r²SCAN run on YbHfIr2 (P4/mmm) finished: energy above hull = 0.0 meV/atom, cohesive energy = 6.57 eV/atom, states at Fermi level = 1.09 per eV per atom, unenhanced Sommerfeld coefficient = 10.24 mJ/(mol K²), density = 16.68 g/cm³, formation energy with spin-orbit coupling = -0.929 eV/atom
r²SCAN+U run on CoHfF6 (R-3) finished: isochoric heat capacity (50 K) = 40.8 J/(mol K), isochoric heat capacity (100 K) = 92.8 J/(mol K), isochoric heat capacity (200 K) = 145.6 J/(mol K), isochoric heat capacity (298 K) = 168.8 J/(mol K), isochoric heat capacity (600 K) = 190.4 J/(mol K), isochoric heat capacity (1000 K) = 196.0 J/(mol K)
PBEsol+DMFT run on titanium (Ti) (P6/mmm) finished: electronic heat capacity coefficient γ = 1.968 mJ/(mol K²); vs observed: Ti (P63/mmc): Sommerfeld coefficient 3.3 mJ/(mol K²) (normal state)
r²SCAN run on Hf4Ni15Al (P4/mmm) finished: energy above hull = 14 meV/atom, cohesive energy = 5.41 eV/atom, states at Fermi level = 0.23 per eV per atom, unenhanced Sommerfeld coefficient = 10.6 mJ/(mol K²), density = 10.99 g/cm³, formation energy with spin-orbit coupling = -0.477 eV/atom
r²SCAN+rVV10 run on TiNb2S6 (C2/m) finished: energy above hull = 32 meV/atom, cohesive energy = 5.39 eV/atom, states at Fermi level = 0.49 per eV per atom, unenhanced Sommerfeld coefficient = 10.44 mJ/(mol K²), density = 4.06 g/cm³
r²SCAN run on Cu2SeCl2 (C2/c) finished: energy above hull = 34 meV/atom, cohesive energy = 3.08 eV/atom, states at Fermi level = 0.51 per eV per atom, unenhanced Sommerfeld coefficient = 6.00 mJ/(mol K²), density = 4.75 g/cm³
r²SCAN run on BaAu6Si (R-3m) finished: energy above hull = 40 meV/atom, cohesive energy = 3.77 eV/atom, states at Fermi level = 0.35 per eV per atom, unenhanced Sommerfeld coefficient = 6.64 mJ/(mol K²), density = 12.6 g/cm³, formation energy with spin-orbit coupling = -0.365 eV/atom
r²SCAN+U, quasi-harmonic to first order, at constant pressure, with the electrons' part, if any run on Mg2NiTa2O8 (C2/c) finished: heat capacity at constant pressure at 300 K by r2SCAN+U = 243 J/(mol K)
r²SCAN run on CuInGa3 (P2_1/m) finished: energy above hull = 80 meV/atom, cohesive energy = 2.94 eV/atom, states at Fermi level = 0.32 per eV per atom, unenhanced Sommerfeld coefficient = 3.75 mJ/(mol K²), density = 7.24 g/cm³
r²SCAN run on Ni12InSb3 (P4/mmm) finished: energy above hull = 34 meV/atom, cohesive energy = 4.21 eV/atom, states at Fermi level = 0.53 per eV per atom, unenhanced Sommerfeld coefficient = 19.8 mJ/(mol K²), density = 9.79 g/cm³, formation energy with spin-orbit coupling = -0.093 eV/atom
r²SCAN, harmonic, at constant volume run on Na2W2O7 (Ima2) finished: harmonic heat capacity at 298 K by r2SCAN = 210 J/(mol K); vs observed: Na2W2O7 (Cmce): heat capacity 214.3 J/(mol K) (296.26 K)
r²SCAN run on CuAl (Pnma) finished: isochoric heat capacity (50 K) = 9.6 J/(mol K), isochoric heat capacity (100 K) = 25.8 J/(mol K), isochoric heat capacity (200 K) = 40.8 J/(mol K), isochoric heat capacity (298 K) = 45.4 J/(mol K), isochoric heat capacity (600 K) = 48.8 J/(mol K), isochoric heat capacity (1000 K) = 49.4 J/(mol K); vs observed: CuAl (C2/m): heat capacity 48.2 J/(mol K) (298 K)
r²SCAN+U run on Cr2SiO4 (Fddd) finished: vibrational entropy (50 K) = 5.6 J/(mol K), vibrational entropy (100 K) = 25.9 J/(mol K), vibrational entropy (200 K) = 74.9 J/(mol K), vibrational entropy (298 K) = 118.3 J/(mol K), vibrational entropy (600 K) = 217.0 J/(mol K), vibrational entropy (1000 K) = 300.3 J/(mol K)
r²SCAN, quasi-harmonic to first order, at constant pressure, with the electrons' part, if any run on Zr6GaC4 (Cmcm) finished: heat capacity at constant pressure at 300 K by r2SCAN = 228 J/(mol K)
r²SCAN run on ScHfRuIr (F-43m) finished: energy above hull = 0.0 meV/atom, cohesive energy = 6.95 eV/atom, states at Fermi level = 0.20 per eV per atom, unenhanced Sommerfeld coefficient = 1.88 mJ/(mol K²), density = 12.82 g/cm³, formation energy with spin-orbit coupling = -0.995 eV/atom
r²SCAN run on ScPdAs (P-62m) finished: energy above hull = 12 meV/atom, cohesive energy = 4.87 eV/atom, states at Fermi level = 0.13 per eV per atom, unenhanced Sommerfeld coefficient = 0.96 mJ/(mol K²), density = 7.30 g/cm³